DFT results

BaCa2Br6 in Pbcn was studied in a learned potential, harmonic, on a structure that the potential relaxed and DFT didn't, where its upper-to-lower edge frequency ratio of the lowest phonon band gap (machine-learning potential, 1 if no gap) equals 1.22, its MLIP zero-point energy E_ZPE equals 20.5 meV/atom and its S_vib (298 K, MLIP) equals 407.7 J/(mol K). Within PET-MAD, harmonic, on a structure that the potential relaxed and DFT didn't, Ag₃As₄La₃ in R3̄m is found to have an upper-to-lower edge frequency ratio of the lowest phonon band gap (machine-learning potential, 1 if no gap) of 1, a MLIP zero-point energy E_ZPE of 20.3 meV/atom and a S_vib (298 K, MLIP) of 439 J/(mol K). H₂LiPt in R3̄m was studied in PET-MAD, harmonic (on a structure that the potential relaxed and DFT didn't), where its upper-to-lower edge frequency ratio of the lowest phonon band gap (machine-learning potential, 1 if no gap) equals 1.14, its MLIP zero-point energy E_ZPE equals 140.6 meV/atom, its S_vib (298 K, MLIP) equals 66.4 J/(mol K) and its harmonic heat capacity at 298 K by a learned potential equals 52.8 J/(mol K). La₂NaPS₂ in P6₃/mmc (element: Na) was studied in PET-MAD, harmonic, on a structure that the potential relaxed and DFT didn't, where its upper-to-lower edge frequency ratio of the lowest phonon band gap (machine-learning potential, 1 if no gap) equals 1, its MLIP zero-point energy E_ZPE equals 28.7 meV/atom, its S_vib (298 K, MLIP) equals 210.6 J/(mol K), its centroid of the Na partial VDOS from a machine-learned force field (MLFF) equals 122 cm^-1 and its mean force constant ⟨F⟩ of sodium calculated with a machine-learning interatomic potential equals 21 N/m. Within a learned potential, harmonic, on a structure that the potential relaxed and DFT didn't, CsLaMgTe3 in Cmcm (element: Cs) is found to have an upper-to-lower edge frequency ratio of the lowest phonon band gap (machine-learning potential, 1 if no gap) of 1.34, a MLIP zero-point energy E_ZPE of 20.1 meV/atom, a S_vib (298 K, MLIP) of 280.8 J/(mol K) and a centroid of the Cs partial VDOS from a machine-learned force field (MLFF) of 50 cm^-1. Within a learned potential, harmonic, on a structure that the potential relaxed and DFT didn't, C₄CuRb₃ in R3̄m is found to have an upper-to-lower edge frequency ratio of the lowest phonon band gap (machine-learning potential, 1 if no gap) of 1.37, a MLIP zero-point energy E_ZPE of 58.7 meV/atom and a S_vib (298 K, MLIP) of 288.0 J/(mol K). Within a learned potential, harmonic, on a structure that the potential relaxed and DFT didn't, cubic perovskite F₃RbV (element: V) is found to have an upper-to-lower edge frequency ratio of the lowest phonon band gap (machine-learning potential, 1 if no gap) of 1.18, a MLIP zero-point energy E_ZPE of 43.5 meV/atom, a S_vib (298 K, MLIP) of 138.5 J/(mol K), a centroid of the V partial VDOS from a machine-learned force field (MLFF) of 274 cm^-1 and a MLIP-predicted per-axis RMS thermal displacement of V atoms at 298 K of 0.068 angstrom. Within PET-MAD, harmonic, on a structure that the potential relaxed and DFT didn't, SSn in P2₁/m is found to have an upper-to-lower edge frequency ratio of the lowest phonon band gap (machine-learning potential, 1 if no gap) of 1.08, a MLIP zero-point energy E_ZPE of 26.3 meV/atom and a S_vib (298 K, MLIP) of 79.8 J/(mol K). Experiment gives SSn (α) a standard entropy of 77 J/(mol K) (298 K). Within a learned potential, harmonic, on a structure that the potential relaxed and DFT didn't, BiF₆PbTl in P3 is found to have an upper-to-lower edge frequency ratio of the lowest phonon band gap (machine-learning potential, 1 if no gap) of 1, a MLIP zero-point energy E_ZPE of 32.4 meV/atom and a S_vib (298 K, MLIP) of 325.8 J/(mol K). Within a learned potential, harmonic, on a structure that the potential relaxed and DFT didn't, Li₂Mg₂PtSr in P3̄m1 (element: Sr) is found to have an upper-to-lower edge frequency ratio of the lowest phonon band gap (machine-learning potential, 1 if no gap) of 1.26, a MLIP zero-point energy E_ZPE of 36.5 meV/atom, a S_vib (298 K, MLIP) of 198.6 J/(mol K) and a centroid of the Sr partial VDOS from a machine-learned force field (MLFF) of 63 cm^-1. Within PET-MAD, harmonic, on a structure that the potential relaxed and DFT didn't, C₂Hf₃Zn in P3̄m1 is found to have an upper-to-lower edge frequency ratio of the lowest phonon band gap (machine-learning potential, 1 if no gap) of 2.3, a MLIP zero-point energy E_ZPE of 51.2 meV/atom and a S_vib (298 K, MLIP) of 165.0 J/(mol K). Within a learned potential, harmonic, on a structure that the potential relaxed and DFT didn't, KLiCdS2 in R3m is found to have an upper-to-lower edge frequency ratio of the lowest phonon band gap (machine-learning potential, 1 if no gap) of 1, a MLIP zero-point energy E_ZPE of 36.8 meV/atom and a S_vib (298 K, MLIP) of 157.0 J/(mol K). Within PET-MAD, harmonic (on a structure that the potential relaxed and DFT didn't), Ag₂Br₆Pt in P3̄ (element: Br) is found to have an upper-to-lower edge frequency ratio of the lowest phonon band gap (machine-learning potential, 1 if no gap) of 1.19, a MLIP zero-point energy E_ZPE of 19.5 meV/atom, a S_vib (298 K, MLIP) of 433.8 J/(mol K), a harmonic heat capacity at 298 K by a learned potential of 217.8 J/(mol K), a centroid of the Br partial VDOS from a machine-learned force field (MLFF) of 114 cm^-1 and a MLIP-predicted per-axis RMS thermal displacement of Br atoms at 298 K of 0.211 angstrom. Within PET-MAD, harmonic (on a structure that the potential relaxed and DFT didn't), PbMgSe2 in Pmn21 is found to have an upper-to-lower edge frequency ratio of the lowest phonon band gap (machine-learning potential, 1 if no gap) of 1, a MLIP zero-point energy E_ZPE of 22.5 meV/atom, a S_vib (298 K, MLIP) of 170.8 J/(mol K) and a harmonic heat capacity at 298 K by a learned potential of 96.4 J/(mol K). Cl₁₂Cs₃Ge₃Sc in R3m was studied in a learned potential, harmonic, on a structure that the potential relaxed and DFT didn't, where its upper-to-lower edge frequency ratio of the lowest phonon band gap (machine-learning potential, 1 if no gap) equals 1.09, its MLIP zero-point energy E_ZPE equals 23.4 meV/atom and its S_vib (298 K, MLIP) equals 853 J/(mol K). Within PET-MAD, harmonic (on a structure that the potential relaxed and DFT didn't), hcp HTc (element: H) is found to have an upper-to-lower edge frequency ratio of the lowest phonon band gap (machine-learning potential, 1 if no gap) of 2.73, a MLIP zero-point energy E_ZPE of 89.9 meV/atom, a S_vib (298 K, MLIP) of 33.2 J/(mol K), a harmonic heat capacity at 298 K by a learned potential of 32.0 J/(mol K), a centroid of the H partial VDOS from a machine-learned force field (MLFF) of 787 cm^-1 and a MLIP-predicted per-axis RMS thermal displacement of H atoms at 298 K of 0.155 angstrom.